yttrium zirconium boride (YZrB4) (P6/mmm) was studied in r²SCAN with the coupling to phonons, where its Sommerfeld coefficient γ (r2SCAN, SOC-corrected where applicable) equals 4.09 mJ/(mol K²).
amorphous S-Sb-As (32 at.% Sb and 28 at.% As, balance S) was studied in r²SCAN with HSE06's shift (remark: a learned potential made the glass; this method failed a lab check: Tauc gap, between like materials), where its calculated optical band gap Eg from the Tauc plot equals 1.101 eV.